Formula  Symmetry  Theory  Electronic heat capacity coefficient γ [mJ/(mol K²)]
HfPtNiSi<sub>2</sub>  I-4m2, #119  PBEsol+DMFT  8.120